{"formula": "AuNiNbTi", "sg": "P4mm", "xc": "r2SCAN", "unscreened free-electron (Drude) plasma energy [eV]": 4.34, "smallest principal Drude plasma energy ħω_p [eV]": 3.48, "lowest plasmon frequency [eV]": 13.02, "solar-weighted absorptance of an optically thick sample [%]": 42, "VLT (10 nm film) [%]": 15, "hyperbolic spectral bandwidth Δ(ħω) [eV]": 0.00}
{"formula": "AuYCaSi3", "sg": "Fmmm", "xc": "r2SCAN", "unscreened free-electron (Drude) plasma energy [eV]": 3.43, "smallest principal Drude plasma energy ħω_p [eV]": 3.02, "solar-weighted absorptance of an optically thick sample [%]": 53, "VLT (10 nm film) [%]": 25, "average interband ε₂ between 800 and 2500 nm": 16}
{"formula": "Ga3PdSc3Si2", "sg": "P-62m", "xc": "r2SCAN", "unscreened free-electron (Drude) plasma energy [eV]": 3.14, "smallest principal Drude plasma energy ħω_p [eV]": 2.62, "lowest plasmon frequency [eV]": 15.31, "solar-weighted absorptance of an optically thick sample [%]": 47, "VLT (10 nm film) [%]": 20, "hyperbolic spectral bandwidth Δ(ħω) [eV]": 0.00}
{"formula": "Ag5SrSe4", "sg": "Immm", "xc": "r2SCAN", "unscreened free-electron (Drude) plasma energy [eV]": 2.16, "smallest principal Drude plasma energy ħω_p [eV]": 1.12, "lowest plasmon frequency [eV]": 12.02, "solar-weighted absorptance of an optically thick sample [%]": 74, "VLT (10 nm film) [%]": 71, "hyperbolic spectral bandwidth Δ(ħω) [eV]": 0.00}
{"formula": "AlTa2TiC2", "sg": "P63/mmc", "xc": "r2SCAN", "unscreened free-electron (Drude) plasma energy [eV]": 3.87, "smallest principal Drude plasma energy ħω_p [eV]": 2.33, "lowest plasmon frequency [eV]": 22.18, "solar-weighted absorptance of an optically thick sample [%]": 48, "VLT (10 nm film) [%]": 21, "hyperbolic spectral bandwidth Δ(ħω) [eV]": 0.02}
{"formula": "Zn3Al", "sg": "Pmmm", "xc": "r2SCAN", "unscreened free-electron (Drude) plasma energy [eV]": 11.20, "smallest principal Drude plasma energy ħω_p [eV]": 10.84, "lowest plasmon frequency [eV]": 13.28, "Q_LSP (−ε′/ε″) at 633 nm": 3.0, "solar-weighted absorptance of an optically thick sample [%]": 10, "VLT (10 nm film) [%]": 18}
{"formula": "AgRh2Ca4", "sg": "I4/mmm", "xc": "r2SCAN", "unscreened free-electron (Drude) plasma energy [eV]": 4.28, "smallest principal Drude plasma energy ħω_p [eV]": 4.00, "lowest plasmon frequency [eV]": 9.54, "Q_LSP (−ε′/ε″) at 633 nm": 0.55, "solar-weighted absorptance of an optically thick sample [%]": 39, "VLT (10 nm film) [%]": 41}
{"formula": "IrCu2", "sg": "P-3m1", "xc": "r2SCAN", "unscreened free-electron (Drude) plasma energy [eV]": 6.74, "smallest principal Drude plasma energy ħω_p [eV]": 6.13, "lowest plasmon frequency [eV]": 20.20, "Q_LSP (−ε′/ε″) at 633 nm": 0.48, "solar-weighted absorptance of an optically thick sample [%]": 31, "VLT (10 nm film) [%]": 19}
{"formula": "PtBaSi", "sg": "P213", "xc": "r2SCAN", "unscreened free-electron (Drude) plasma energy [eV]": 2.46, "lowest plasmon frequency [eV]": 12.31, "solar-weighted absorptance of an optically thick sample [%]": 53, "VLT (10 nm film) [%]": 29, "average interband ε₂ between 800 and 2500 nm": 18}
{"formula": "Sn3Sb8", "sg": "R-3m", "xc": "r2SCAN+rVV10", "unscreened free-electron (Drude) plasma energy [eV]": 3.06, "smallest principal Drude plasma energy ħω_p [eV]": 2.46, "lowest plasmon frequency [eV]": 14.97, "Q_LSP (−ε′/ε″) at 633 nm": 1.2, "solar-weighted absorptance of an optically thick sample [%]": 18, "VLT (10 nm film) [%]": 12}
{"formula": "Zr2TiRu5B2", "sg": "P4/mbm", "xc": "r2SCAN", "unscreened free-electron (Drude) plasma energy [eV]": 3.39, "smallest principal Drude plasma energy ħω_p [eV]": 3.29, "lowest plasmon frequency [eV]": 22.43, "solar-weighted absorptance of an optically thick sample [%]": 46, "VLT (10 nm film) [%]": 15, "hyperbolic spectral bandwidth Δ(ħω) [eV]": 0.00}
{"formula": "PtTiZr2", "sg": "P4/mmm", "xc": "r2SCAN", "unscreened free-electron (Drude) plasma energy [eV]": 3.21, "smallest principal Drude plasma energy ħω_p [eV]": 3.13, "lowest plasmon frequency [eV]": 15.30, "Q_LSP (−ε′/ε″) at 633 nm": 0.39, "solar-weighted absorptance of an optically thick sample [%]": 39, "VLT (10 nm film) [%]": 25}
{"formula": "Yb3Ge5", "sg": "P-62m", "xc": "r2SCAN", "unscreened free-electron (Drude) plasma energy [eV]": 2.76, "lowest plasmon frequency [eV]": 14.96, "solar-weighted absorptance of an optically thick sample [%]": 44, "VLT (10 nm film) [%]": 17, "hyperbolic spectral bandwidth Δ(ħω) [eV]": 0.00, "average interband ε₂ between 800 and 2500 nm": 35}
{"formula": "Ga2ZnSc3", "sg": "P-3m1", "xc": "r2SCAN", "unscreened free-electron (Drude) plasma energy [eV]": 3.13, "smallest principal Drude plasma energy ħω_p [eV]": 3.04, "lowest plasmon frequency [eV]": 14.02, "solar-weighted absorptance of an optically thick sample [%]": 45, "VLT (10 nm film) [%]": 20, "hyperbolic spectral bandwidth Δ(ħω) [eV]": 0.00}
{"formula": "Ga4Cu9Sr", "sg": "I4/mcm", "xc": "r2SCAN", "unscreened free-electron (Drude) plasma energy [eV]": 4.25, "smallest principal Drude plasma energy ħω_p [eV]": 3.98, "lowest plasmon frequency [eV]": 13.41, "Q_LSP (−ε′/ε″) at 633 nm": 0.41, "solar-weighted absorptance of an optically thick sample [%]": 28, "VLT (10 nm film) [%]": 26}
{"formula": "InIrSm", "sg": "P-62m", "xc": "r2SCAN", "unscreened free-electron (Drude) plasma energy [eV]": 3.23, "smallest principal Drude plasma energy ħω_p [eV]": 2.64, "lowest plasmon frequency [eV]": 13.65, "solar-weighted absorptance of an optically thick sample [%]": 42, "VLT (10 nm film) [%]": 27, "hyperbolic spectral bandwidth Δ(ħω) [eV]": 0.00}
{"formula": "ordered Ba0.5Sr0.5Au", "sg": "Amm2", "xc": "r2SCAN", "unscreened free-electron (Drude) plasma energy [eV]": 3.86, "smallest principal Drude plasma energy ħω_p [eV]": 3.14, "lowest plasmon frequency [eV]": 2.13, "transparency bandwidth above the plasmon resonance [eV]": 0.00, "Q_LSP (−ε′/ε″) at 633 nm": 0.76, "solar-weighted absorptance of an optically thick sample [%]": 45}
{"formula": "RhLaAs2", "sg": "Cmcm", "xc": "r2SCAN", "unscreened free-electron (Drude) plasma energy [eV]": 4.00, "smallest principal Drude plasma energy ħω_p [eV]": 2.37, "lowest plasmon frequency [eV]": 15.42, "solar-weighted absorptance of an optically thick sample [%]": 47, "VLT (10 nm film) [%]": 29, "hyperbolic spectral bandwidth Δ(ħω) [eV]": 0.00}
{"formula": "Pt5YCa4", "sg": "P4/mmm", "xc": "r2SCAN", "unscreened free-electron (Drude) plasma energy [eV]": 4.74, "smallest principal Drude plasma energy ħω_p [eV]": 4.45, "lowest plasmon frequency [eV]": 10.65, "Q_LSP (−ε′/ε″) at 633 nm": 1.1, "solar-weighted absorptance of an optically thick sample [%]": 33, "VLT (10 nm film) [%]": 36}
{"formula": "CoNi9Ge2", "sg": "P4/mmm", "xc": "r2SCAN", "unscreened free-electron (Drude) plasma energy [eV]": 2.83, "smallest principal Drude plasma energy ħω_p [eV]": 2.29, "lowest plasmon frequency [eV]": 17.57, "Q_LSP (−ε′/ε″) at 633 nm": 0.55, "solar-weighted absorptance of an optically thick sample [%]": 31, "VLT (10 nm film) [%]": 19}
{"formula": "rock salt YSb", "sg": "Fm-3m", "xc": "r2SCAN+rVV10", "unscreened free-electron (Drude) plasma energy [eV]": 2.23, "lowest plasmon frequency [eV]": 15.01, "solar-weighted absorptance of an optically thick sample [%]": 60, "VLT (10 nm film) [%]": 35, "average interband ε₂ between 800 and 2500 nm": 8.2}
{"formula": "CuPt3B", "sg": "C2/m", "xc": "r2SCAN", "unscreened free-electron (Drude) plasma energy [eV]": 5.48, "smallest principal Drude plasma energy ħω_p [eV]": 5.05, "lowest plasmon frequency [eV]": 20.87, "Q_LSP (−ε′/ε″) at 633 nm": 0.53, "solar-weighted absorptance of an optically thick sample [%]": 34, "VLT (10 nm film) [%]": 30}
{"formula": "Y4SnC2Bi", "sg": "P-6m2", "xc": "r2SCAN", "unscreened free-electron (Drude) plasma energy [eV]": 4.18, "smallest principal Drude plasma energy ħω_p [eV]": 0.71, "lowest plasmon frequency [eV]": 13.73, "Q_LSP (−ε′/ε″) at 633 nm": 0.07, "solar-weighted absorptance of an optically thick sample [%]": 48}
{"formula": "Hf2GeAs", "sg": "P4/mmm", "xc": "r2SCAN", "unscreened free-electron (Drude) plasma energy [eV]": 5.19, "smallest principal Drude plasma energy ħω_p [eV]": 5.09, "lowest plasmon frequency [eV]": 19.14, "solar-weighted absorptance of an optically thick sample [%]": 50, "VLT (10 nm film) [%]": 28, "hyperbolic spectral bandwidth Δ(ħω) [eV]": 0.00}
{"formula": "Sn4PdSc", "sg": "I4/mcm", "xc": "r2SCAN", "unscreened free-electron (Drude) plasma energy [eV]": 3.78, "smallest principal Drude plasma energy ħω_p [eV]": 3.71, "lowest plasmon frequency [eV]": 14.35, "Q_LSP (−ε′/ε″) at 633 nm": 0.19, "solar-weighted absorptance of an optically thick sample [%]": 38, "VLT (10 nm film) [%]": 21}
{"formula": "HfTa4Mo5", "sg": "P4/mmm", "xc": "r2SCAN", "unscreened free-electron (Drude) plasma energy [eV]": 6.90, "smallest principal Drude plasma energy ħω_p [eV]": 5.84, "lowest plasmon frequency [eV]": 14.77, "Q_LSP (−ε′/ε″) at 633 nm": 0.20, "solar-weighted absorptance of an optically thick sample [%]": 33, "VLT (10 nm film) [%]": 28}
{"formula": "Sn4Ga3CaBa2", "sg": "P-4m2", "xc": "r2SCAN", "unscreened free-electron (Drude) plasma energy [eV]": 3.81, "smallest principal Drude plasma energy ħω_p [eV]": 3.42, "lowest plasmon frequency [eV]": 11.24, "Q_LSP (−ε′/ε″) at 633 nm": 0.15, "solar-weighted absorptance of an optically thick sample [%]": 41, "VLT (10 nm film) [%]": 24}
{"formula": "AgPt2Mg3", "sg": "Cmmm", "xc": "r2SCAN", "unscreened free-electron (Drude) plasma energy [eV]": 6.75, "smallest principal Drude plasma energy ħω_p [eV]": 5.25, "lowest plasmon frequency [eV]": 14.51, "Q_LSP (−ε′/ε″) at 633 nm": 1.0, "solar-weighted absorptance of an optically thick sample [%]": 25, "VLT (10 nm film) [%]": 31}
{"formula": "ScGeSe", "sg": "P4/nmm", "xc": "r2SCAN", "unscreened free-electron (Drude) plasma energy [eV]": 5.39, "smallest principal Drude plasma energy ħω_p [eV]": 1.38, "lowest plasmon frequency [eV]": 18.36, "solar-weighted absorptance of an optically thick sample [%]": 47, "hyperbolic spectral bandwidth Δ(ħω) [eV]": 0.39}
{"formula": "Ni6GeSb", "sg": "P4/mmm", "xc": "r2SCAN", "unscreened free-electron (Drude) plasma energy [eV]": 3.11, "smallest principal Drude plasma energy ħω_p [eV]": 2.87, "lowest plasmon frequency [eV]": 17.77, "Q_LSP (−ε′/ε″) at 633 nm": 0.55, "solar-weighted absorptance of an optically thick sample [%]": 37, "VLT (10 nm film) [%]": 24}
{"formula": "IrZr", "sg": "P21/m", "xc": "r2SCAN", "unscreened free-electron (Drude) plasma energy [eV]": 4.83, "smallest principal Drude plasma energy ħω_p [eV]": 3.63, "lowest plasmon frequency [eV]": 15.37, "solar-weighted absorptance of an optically thick sample [%]": 43, "VLT (10 nm film) [%]": 23, "hyperbolic spectral bandwidth Δ(ħω) [eV]": 0.00}
{"formula": "Zr2N", "sg": "R-3m", "xc": "r2SCAN", "unscreened free-electron (Drude) plasma energy [eV]": 3.56, "smallest principal Drude plasma energy ħω_p [eV]": 2.30, "lowest plasmon frequency [eV]": 14.85, "Q_LSP (−ε′/ε″) at 633 nm": 0.00, "solar-weighted absorptance of an optically thick sample [%]": 47, "VLT (10 nm film) [%]": 30}